r²SCAN predicts that CoAs2 (space group P21/c) (at 600 K) has a κ$_L$ along a in a single 100 nm grain of 8.7 W/m-K, a phonon thermal conductivity in the b direction inside one 100 nm grain of 10 W/m-K and a c-axis lattice thermal conductivity of a single 100 nm grain of 9.4 W/m-K.

r²SCAN gives SrCaTi$_2$O$_6$ (space group Pmc2$_1$, No. 26) (T/K = 300) a κ$_L$ along a in a single 100 nm grain of 3.5 W/m-K, a phonon thermal conductivity in the b direction inside one 100 nm grain of 2.9 W/m-K and a c-axis lattice thermal conductivity of a single 100 nm grain of 3.1 W/m-K.

r2SCAN with spin–orbit coupling gives Bi2Sn4Se7 (space group C2/m) (remark: The undoped crystal's own electrons and holes change the coefficient by 10 μV/K or more up to 10²⁰ per cm³ at 300 K, up to 10²⁰ at 600 K and up to 10²¹ at 900 K, and the second set's often at heavier doping and lower temperature too. Those values, of which some even have their sign reversed, hang on the overlap, and on giving electrons and holes the same relaxation time. r2SCAN can close a real gap. HSE06 gives these bands no gap) a S$_{undoped}$(300 K) of -56 uV/K, a S$_{undoped}$(600 K) of -49 uV/K and a S$_{undoped}$(900 K) of -42 uV/K.

PBEsol with the coupling to phonons predicts that trigonal BaSi$_2$ (space group P-3m1, No. 164) has a Sommerfeld coefficient of 3.39 mJ/(mol K²).

r2SCAN with HSE06 band edges gives a $\mathrm{O_{P}}$ center in CuAu-ordered Ga$_2$AsP (space group P-4m2, No. 115) (remark: further charges may be stable) a (1-/1+) level relative to the valence band maximum of 0.99 eV and a (1-/1+) level's depth below the conduction band minimum of 0.91 eV.

GW (G0W0@r2SCAN) predicts that Zn$_4$STe$_3$ (space group Amm2, No. 38) has a calculated direct gap E$_g$,dir of 1.589 eV.

HSE06 with spin–orbit coupling predicts that electrons in BaAgInF6 (space group P312) has a Seebeck coefficient (1e+18 cm⁻³ doping, 600 K) of -514 uV/K, a Seebeck coefficient (1e+19 cm⁻³ doping, 600 K) of -317 uV/K and a Seebeck coefficient (1e+20 cm⁻³ doping, 600 K) of -139 uV/K.

r2SCAN+U predicts that Rb$_2$UIBr$_5$ (space group Cm, No. 8) has an electric field gradient (EFG) V$_{zz}$ at iodine nuclei of 11.2 ×10²¹ V/m², an I-site field-gradient asymmetry parameter of 0.20, a size of the I NMR quadrupolar coupling C$_Q$ of 187 MHz and a position of the highest-frequency peak in the iodine NQR spectrum of 55.6 MHz.